DFT results

With PBEsol on HSE06 bands + spin-orbit coupling, we obtain for half-Heusler IrTiSb in F-43m, #216 (+2.4% [110] uniaxial strain) an orientation-averaged mobility of holes at 300 K of 131.6 cm²/(V s), a μp (∥ stress, 300 K) of 79.40 cm²/(V s) and a mean transverse hole mobility μh (⊥ loading axis, T = 300 K) of 157.7 cm²/(V s).